Calculated properties

With r2SCAN+rVV10, we obtain for the β-SO3 (10-2) surface (P2_1/c) a surface energy σ of 0.12 J/m^2.